Simulation summary

compound; space group; method; result
orthorhombic Cs5Rb2OCl; Cmc2_1; r2SCAN+rVV10; "quadrupole coupling size (Cl) 0.856 MHz; highest NQR line (Cl) 0.436 MHz"
hexagonal K2Zn2SbAs; P-6m2; r2SCAN+rVV10; "quadrupole coupling size (Sb) 53.5 MHz; highest NQR line (Sb) 16.0 MHz; field gradient Vzz (As) -11.6 ×10²¹ V/m²; field gradient's asymmetry (As) 0.00; quadrupole coupling size (As) 87.1 MHz; highest NQR line (As) 43.6 MHz"
tetragonal TiTaPd6; P4/mmm; r²SCAN; "quadrupole coupling size (Ta) 175 MHz; highest NQR line (Ta) 37.4 MHz"
cubic Ba2PrRuO6; Fm-3m; r²SCAN; "quadrupole coupling size (Ru) 0.320 MHz; highest NQR line (Ru) 0.096 MHz; field gradient Vzz (O) 4.32 ×10²¹ V/m²; field gradient's asymmetry (O) 0.04; quadrupole coupling size (O) 2.68 MHz; highest NQR line (O) 0.803 MHz"
trigonal Na2Pt(OH)6; P-3; r2SCAN+rVV10; "quadrupole coupling size (O) 8.01 MHz; highest NQR line (O) 2.21 MHz; field gradient Vzz (H) 3.68 ×10²¹ V/m²; field gradient's asymmetry (H) 0.09; quadrupole coupling size (H) 0.254 MHz; highest NQR line (H) 0.196 MHz"
TiTa2Se6; C2/m; r2SCAN+rVV10; "quadrupole coupling size (Ta) 1253 MHz; highest NQR line (Ta) 268 MHz"
Ca2Pt2As; Immm; r²SCAN; "quadrupole coupling size (As) 91.6 MHz; highest NQR line (As) 45.9 MHz"
tetragonal In2GeS; I-42d; r2SCAN+rVV10; "quadrupole coupling size (Ge) 3.36 MHz; highest NQR line (Ge) 0.560 MHz; field gradient Vzz (S) 1.29 ×10²¹ V/m²; field gradient's asymmetry (S) 0.00; quadrupole coupling size (S) 2.16 MHz; highest NQR line (S) 1.08 MHz"
tetragonal Cs2TaAt6; I4/mmm; r2SCAN+rVV10; "quadrupole coupling size (Ta) 1647 MHz; highest NQR line (Ta) 353 MHz"
RbLuO2; P63/mmc; r²SCAN; "quadrupole coupling size (Lu) 1609 MHz; highest NQR line (Lu) 345 MHz; field gradient Vzz (O) -0.20 ×10²¹ V/m²; field gradient's asymmetry (O) 0.00; quadrupole coupling size (O) 0.125 MHz; highest NQR line (O) 0.037 MHz"
Sc3HfZr2; Pmmn; r²SCAN; "quadrupole coupling size (Zr) 15.9 MHz; highest NQR line (Zr) 4.44 MHz"
Cs2Ru(NO)Cl5·2H2O; P21/c; r²SCAN; "quadrupole coupling size (N) 1.35 MHz; highest NQR line (N) 1.08 MHz"
SrMg2F6; P-31m; r²SCAN; "quadrupole coupling size (Mg) 1.56 MHz; highest NQR line (Mg) 0.469 MHz; field gradient Vzz (F) -2.64 ×10²¹ V/m²; field gradient's asymmetry (F) 0.26"
trigonal CaAgScCl6; P-31c; r2SCAN+rVV10; "quadrupole coupling size (Cl) 12.5 MHz; highest NQR line (Cl) 7.15 MHz"
tetragonal K2Sc2Bi2S; I4/mmm; r2SCAN+rVV10; "quadrupole coupling size (Sc) 22.3 MHz; highest NQR line (Sc) 4.48 MHz; field gradient Vzz (Bi) -5.77 ×10²¹ V/m²; field gradient's asymmetry (Bi) 0.00; quadrupole coupling size (Bi) 58.9 MHz; highest NQR line (Bi) 9.81 MHz"
orthorhombic LaMgAuZn2; Imm2; r²SCAN; "quadrupole coupling size (Mg) 5.73 MHz; highest NQR line (Mg) 1.70 MHz"
orthorhombic NbV6Mo; Amm2; r²SCAN; "quadrupole coupling size (Mo) 0.657 MHz; highest NQR line (Mo) 0.194 MHz"
tetragonal CuAu5Bi4; I4; r²SCAN; "quadrupole coupling size (Bi) 86.4 MHz; highest NQR line (Bi) 13.7 MHz"
Sr3Cr2ZrO9; C2; r2SCAN+U; "quadrupole coupling size (Zr) 7.80 MHz; highest NQR line (Zr) 2.07 MHz"
orthorhombic LaMg4Cu; Pmma; r²SCAN; "quadrupole coupling size (Cu) 8.96 MHz; highest NQR line (Cu) 4.51 MHz"
monoclinic NiMnIO6; C2/c; r2SCAN+U; "quadrupole coupling size (Mn) 31.2 MHz; highest NQR line (Mn) 8.89 MHz; field gradient Vzz (I) -9.70 ×10²¹ V/m²; field gradient's asymmetry (I) 0.02; quadrupole coupling size (I) 161 MHz; highest NQR line (I) 48.4 MHz"
orthorhombic LiCrSnS4; Imma; r²SCAN; "quadrupole coupling size (Cr) 2.93 MHz; highest NQR line (Cr) 1.48 MHz; field gradient Vzz (Sn) -3.70 ×10²¹ V/m²; field gradient's asymmetry (Sn) 0.33"
Hf2Fe2CoRhAl2; P-4m2; r²SCAN; "quadrupole coupling size (Co) 5.85 MHz; highest NQR line (Co) 1.25 MHz; field gradient Vzz (Rh) 1.12 ×10²¹ V/m²; field gradient's asymmetry (Rh) 0.00; field gradient Vzz (Al) 0.183 ×10²¹ V/m²; field gradient's asymmetry (Al) 0.98"
Ca2Pd5Zn2In; P4/mbm; r²SCAN; "quadrupole coupling size (Zn) 15.1 MHz; highest NQR line (Zn) 4.52 MHz; field gradient Vzz (In) 1.41 ×10²¹ V/m²; field gradient's asymmetry (In) 0.00; quadrupole coupling size (In) 26.4 MHz; highest NQR line (In) 4.40 MHz"